| compound | space group | case | theory | result |
|---|---|---|---|---|
| Sc5Te4 | I4/m | (310) surface, ending in Te over Sc, Te and Sc | r²SCAN+rVV10 | outward displacement of the outermost Te atoms relative to the slab centre 0.07 Å |
| Hf5Te4(310) surface | I4/m, #87 | Te (out of HfTe) termination above Hf, Te, Hf (out of HfTe) and Hf | r²SCAN | outward displacement of the outermost Te atoms relative to the slab centre 0.01 Å |
| Ag2Ti2P2S11 | Pnma | (101) surface, ending in 2 S over AgS3 | r²SCAN+rVV10 | outward displacement of the outermost S atoms relative to the slab centre 0.02 Å |
| Co3AsO8(20-1) surface | C2/m, #12 | a half layer of Co termination above 4 O | r²SCAN+U | outward displacement of the outermost Co atoms relative to the slab centre -0.13 Å |
| CuAuF4(100) surface | P-1, #2 | a half layer of Cu termination above F | r²SCAN | outward displacement of the outermost Cu atoms relative to the slab centre -1.32 Å |
| CaScS2F(001) surface | P4/nmm, #129 | S termination above Sc | r²SCAN | outward displacement of the outermost S atoms relative to the slab centre 0.09 Å |
| Ruddlesden–Popper Sr4Ru3O10(110) surface | Cmce, #64 | O (out of RuO) termination above SrO2, Ru (out of RuO) and SrO2 | r²SCAN | outward displacement of the outermost O atoms relative to the slab centre -0.08 Å |
| LiCeP4O12(001) surface | C2/c, #15 | O (out of PO2) termination above O, PO (out of PO2) and PO | r²SCAN+U | outward displacement of the outermost O atoms relative to the slab centre 0.18 Å |